Q: What does r²SCAN give for Sn₂Ga₂Sr [I4/mmm]?
A: The electric field gradient Vzz at Sr is -1.25 ×10²¹ V/m², the ηQ(Sr) is 0.00, the Sr quadrupolar coupling constant CQ (absolute value) is 9.23 MHz, the highest-frequency Sr NQR line is 1.54 MHz, the electric field gradient Vzz at Ga is -5.51 ×10²¹ V/m² and the ηQ(Ga) is 0.00.

Task: estimate the r²SCAN result for SnRhCa [P4/nmm].
Answer: B0 65 GPa

Q: What does r²SCAN give for CuRa₂PoO₆ [I4/mmm]?
A: The valence-band hole effective mass within the ab plane is 2.1 m_0 and the m*h,∥c is 0.77 m_0.

Task: estimate the HSE06 + SOC result for holes in the valence band of Mo₃Te₂Se₂S₂ [P3m1].
Answer: S (900 K, doping 1e+18 cm⁻³) 5 uV/K, S (900 K, doping 1e+19 cm⁻³) 6 uV/K, S (900 K, doping 1e+20 cm⁻³) 10 uV/K and S (900 K, doping 1e+21 cm⁻³) 27 uV/K

Task: estimate the HSE06 + SOC result for holes in the valence band of olivine lithium magnesium phosphate.
Answer: S (900 K, doping 1e+18 cm⁻³) 806 uV/K, S (900 K, doping 1e+19 cm⁻³) 607 uV/K, S (900 K, doping 1e+20 cm⁻³) 410 uV/K and S (900 K, doping 1e+21 cm⁻³) 219 uV/K

Q: What does vdW-DF2 give for Sb₂STe₂ [R-3m]?
A: The calculated bandgap energy is 0.22 eV.

Q: What does r2SCAN+U and HSE06 give for VNbO₄ [C2/m]?
A: The static relative permittivity is 16.0.

Task: estimate the r2SCAN+rVV10 with HSE06 band edges result for R-3c Al2O3(0001) on R-3m Tl2O(0001).
Answer: Ev(Al₂O₃) - Ev(Tl₂O) -2.20 eV and Ec(Al₂O₃) - Ec(Tl₂O) 5.03 eV

Q: What does HSE06 + SOC give for Ru₂CaP₂ [I4/mmm]?
A: The undoped conductivity σ along lattice vector a divided by scattering time τ at 300 K is 360 ×10¹⁸ per Ω m s, the undoped conductivity σ along lattice vector a divided by scattering time τ at 600 K is 360 ×10¹⁸ per Ω m s, the undoped conductivity σ along lattice vector a divided by scattering time τ at 900 K is 360 ×10¹⁸ per Ω m s, the undoped electrical conductivity over relaxation time along the c axis at 300 K is 560 ×10¹⁸ per Ω m s, the undoped electrical conductivity over relaxation time along the c axis at 600 K is 560 ×10¹⁸ per Ω m s and the undoped electrical conductivity over relaxation time along the c axis at 900 K is 560 ×10¹⁸ per Ω m s.

Q: What does mBJ give for BiAlCaO [P6₃mc]?
A: The calculated bandgap energy is 1.73 eV.

Q: What does r2SCAN + SOC give for negative charge carriers (e⁻) in GaGeAsS [P3m1] (remark: The undoped crystal's own electrons and holes change the coefficient by 10 μV/K or more up to 10¹⁸ per cm³ at 900 K, and the second set's often at heavier doping and lower temperature too. Those values hang on the gap, and on giving electrons and holes the same relaxation time. r2SCAN usually makes a gap too narrow. HSE06 gives these bands a gap of 1.50 eV)?
A: The S (300 K, doping 1e+18 cm⁻³) is -502 uV/K, the S (300 K, doping 1e+19 cm⁻³) is -308 uV/K, the S (300 K, doping 1e+20 cm⁻³) is -146 uV/K and the S (300 K, doping 1e+21 cm⁻³) is -52 uV/K.

Q: What does r2SCAN shifted to the HSE06 gap give for Na3Tl2AcO6 [C2/m]?
A: The refractive index at 31° from [001] at a wavelength of 589 nm is 2.14, the refractive index at 589 nm for light polarized along b is 2.26 and the index of refraction at 44° to the a-axis for a wavelength of 589 nm is 2.28.

Task: estimate the HSE06 result for TcRb₂Cl₅F [I4mm].
Answer: calculated Eg^dir 3.34 eV

Task: estimate the r2SCAN+rVV10 shifted to the HSE06 gap result for C₁₀H₁₆Ga₂ [P2₁/c].
Answer: refractive index at 4° from [001] at a wavelength of 589 nm 1.75, refractive index at 589 nm for light polarized along b 1.83 and n (λ = 589 nm, E nearly ⊥ bc) 1.90

Q: What does HSE06 give for interstitial Cu in amorphous ZnSnO3 (mean over sites) (remark: this method missed its lab check; a learned potential made the glass)?
A: The E_vert(+3→+2) referenced to the valence band maximum is 1.43 eV, the vertical charge transition level below the CBM, charge +3 to +2 is 1.07 eV, the E_vert(+1→+2) referenced to the valence band maximum is 0.60 eV and the vertical charge transition level below the CBM, charge +1 to +2 is 1.90 eV.

Task: estimate the r²SCAN result for Ru₂CoB₂ [P4/mbm].
Answer: net magnetization 0.00 μB per atom

Task: estimate the PBEsol result for Be3Hg2ZnTe6 [P3m1].
Answer: θD from elastic constants 207.2 K

Task: estimate the r²SCAN result for Pb2OSe [Pnma].
Answer: volume per atom 25.4 Å³ per atom

Q: What does r2SCAN+rVV10 give for NaH2Cl [Cmcm]?
A: The exfoliation energy normalised by in-plane area is 7.4 meV Å⁻², the exfoliation energy per atom is 21 meV atom⁻¹, the E_exf (unrelaxed layer) is 10.8 meV Å⁻² and the monolayer E_vac − E_VBM is 7.20 eV.

Task: estimate the PBEsol result for Si₄C₃Ge [P-43m] (at a pressure of 4 GPa).
Answer: near-Fermi-level density of states (DOS, window half-width ≈ 0.2 eV) 0.146 states/eV per atom

Q: What does r2SCAN with HSE06 band edges give for the Ba₃Nb/a-ZrO₂ interface (remark: a learned potential made the glass; doubtful)?
A: The p-type barrier height is 4.416 eV.

Task: estimate the r2SCAN+U result for Mn3SiO4F2 [Pnma].
Answer: NN Si–O separation 1.62 Å, NN Mn–O separation 2.08 Å and NN Mn–F separation 2.12 Å

Q: What does r2SCAN+rVV10 give for ErSb(100) [Fm-3m] grown on SnO₂(100) [P4₂/mnm] (remark: this method failed a lab check: work of separation)?
A: The interfacial work of separation is 1.15 J/m^2.

Q: What does r²SCAN give for Ga₂PdNiLa [P4/nmm]?
A: The electronic DOS at the Fermi energy is 0.83 per eV per atom.

Q: What does r²SCAN give for Be on Si's site next to F on C's site in 4H-SiC [P63mc]?
A: The lowest energy found at a separation of 3.61 Å relative to the nearest-neighbor pair (charge state +1) is 2.02 eV.

Task: estimate the HSE06 + SOC result for holes in BiSiF7 [P21].
Answer: S (600 K, doping 1e+18 cm⁻³) 700 uV/K, S (600 K, doping 1e+19 cm⁻³) 502 uV/K, S (600 K, doping 1e+20 cm⁻³) 305 uV/K and S (600 K, doping 1e+21 cm⁻³) 119 uV/K

Task: estimate the r2SCAN+rVV10 with HSE06 band edges result for a Mo₅Si₃(110) [I4/mcm]/SrMg₂Bi₂(0001) [P-3m1] Schottky contact (remark: this method failed a lab check: a barrier's change between two metals on one substrate).
Answer: n-type barrier height 0.543 eV

Q: What does MACE-MPA-0 (machine-learned potential) give for InAuS₂ [R-3m]?
A: The volume per atom is 24.8 Å³ per atom.

Q: What does r2SCAN + SOC give for holes in the valence band of Au₃SbS₃ [R3c]?
A: The S (600 K, doping 1e+18 cm⁻³) is 603 uV/K, the S (600 K, doping 1e+19 cm⁻³) is 407 uV/K, the S (600 K, doping 1e+20 cm⁻³) is 228 uV/K and the S (600 K, doping 1e+21 cm⁻³) is 112 uV/K.

Task: estimate the r²SCAN result for ZrZnGa [Pnma].
Answer: ⟨q_Bader⟩(Zr) 1.34 e, ⟨q_Bader⟩(Zn) -0.51 e and ⟨q_Bader⟩(Ga) -0.83 e

Q: What does r2SCAN+rVV10 give for Ac₂PbBr₂ [R-3m]?
A: The splitting of the top two valence bands is 0.00 eV.

Q: What does r²SCAN give for Ga₂Co₃V₃ [R3m]?
A: The crystal density is 7.94 g/cc, the signed distance to the hull of all other phases (positive above) is 67 meV atom⁻¹, the cohesive energy is 4.48 eV/atom and the D(EF) is 0.36 per eV per atom.